DFT results

| Crystal | Symmetry | Method | Theoretical bandgap energy [eV] |
|---|---|---|---|
| AlB2 | P6/mmm | PBEsol | 0.00 |